DFT results

r2SCAN shifted to the HSE06 gap run on CeN2NpTe in I4mm, no. 107 finished: theoretical onset above band gap = 0.12 eV, onset of direct absorption at 10 per μm = 1.47 eV, direct absorption at 589 nm = 35 per μm, efficiency of an ideal solar cell 0.5 μm thick by direct absorption = 30.4 %
HSE06 with spin–orbit coupling run on Mg2C in Fm-3m, electrons finished: Seebeck coefficient at 600 K (doping 1e+18 per cm³) = -512 μV/K, Seebeck coefficient at 600 K (doping 1e+19 per cm³) = -316 μV/K, Seebeck coefficient at 600 K (doping 1e+20 per cm³) = -138 μV/K
r²SCAN run on Ge3Sc2Zn2 in C2/m, no. 12 finished: unscreened plasma energy of free electrons = 3.03 eV, least unscreened plasma energy over polarisations = 2.33 eV, lowest plasmon = 15.68 eV, sunlight absorbed by an opaque piece = 47 %, daylight through a 10 nm film = 24 %, width of hyperbolic range = 0.00 eV
r²SCAN run on Pd2Si3Y3 in Cmcm, no. 63 finished: elastic constant (C44) = 63.1 GPa, elastic constant (C55) = 65.0 GPa, elastic constant (C66) = 69.8 GPa
r2SCAN+rVV10 run on AsF6LiSn in P3, no. 143 finished: electron density of states mass = 2.0 m_e, effective density of conduction states at 300 K = 7.2e+19 per cm³, distance to the next conduction band = 0.63 eV, hole mass = 6.1 m_e, hole density of states mass = 8.5 m_e, effective density of valence states at 300 K = 6.2e+20 per cm³
r2SCAN+rVV10 run on C16H20Cl2CuN8O6 in P-1, no. 2 finished: elastic constant (C24) = 11.0 GPa, elastic constant (C25) = -2.7 GPa, elastic constant (C26) = -2.1 GPa, elastic constant (C34) = 7.8 GPa, elastic constant (C35) = 4.1 GPa, elastic constant (C36) = 3.9 GPa
r2SCAN+rVV10 run on AgI in F-43m finished: formation energy = -0.25 eV/atom [measured: formation enthalpy = -14.91 kcal/mol (zinc blende (γ))]
r2SCAN shifted to the HSE06 gap run on F11O5Sb7 in C2, no. 5 finished: refractive index at long wavelengths = 1.86, electronic permittivity = 3.46, refractive index at 589 nm = 1.90, birefringence at long wavelengths = 0.130, birefringence at 589 nm = 0.147, Abbe number = 29